Simulation summary

Task: estimate the r2SCAN result for K2Li3I5 (C2/m).
Answer: unit-cell volume (20 atoms) 698.5 Å³

Task: estimate the r2SCAN result for Pt3Al (I4/mcm).
Answer: unit-cell volume 236.0 Å³ and number of atoms in the cell 16

Task: estimate the r2SCAN result for hexagonal Ru$_{3}$Sc$_{3}$CP$_{2}$ (No. 189).
Answer: unit-cell volume 125.5 Å³ and number of formula units Z 1

Task: estimate the PBEsol result for rhombohedral Ca$_{4}$SrS$_{5}$ (No. 166).
Answer: unit-cell volume (hexagonal axes, 30 atoms) 697.1 Å³

Task: estimate the GFN1-xTB (tight binding) result for orthorhombic Ge$_{7}$Sn$_{3}$ (No. 44).
Answer: unit-cell volume 530.8 Å³ and number of formula units Z 2

Task: estimate the PBEsol result for α-Si3N4 (P31c).
Answer: unit-cell volume (28 atoms) 294.6 Å³

Q: What does vdW-DF3-opt1 give for cubic AlNbF$_{3}$ (No. 221)?
A: The unit-cell volume is 75.83 Å³ and the number of atoms in the cell is 5.

Task: estimate the r2SCAN+rVV10 result for tetragonal NiCaN (No. 131).
Answer: unit-cell volume 86.71 Å³ and number of formula units Z 2